Simulation summary

We ran r2SCAN+U on SrNi3(CO3)4 in R32 and found that its formation energy from the elements is -1.7 eV per atom.
We ran GAM on GaAl3InBAs6 in Cm and found that its cell volume per atom is 23 Å^3/atom.
When IrPt2PdSi4 in Pm, no. 6 (+2% biaxial (010) strain at constant perpendicular cell length) is calculated with GGA-PBEsol, the density of states within about 0.2 eV of the Fermi energy is 0.240 states/eV per atom, the strain energy is 15.57 meV per atom and the average in-plane stress (σxx + σyy)/2 (tensile > 0) is 8.055 GPa.
We ran r²SCAN on Ba4CrPa3O12 in Im-3m, no. 229 and found that its G is 65.2 GPa, its elastic modulus (E) is 168 GPa, its ν is 0.29, its crystallographic density Dx is 7.51 g cm⁻³, its bulk modulus B is 133 GPa and its AU is 0.23.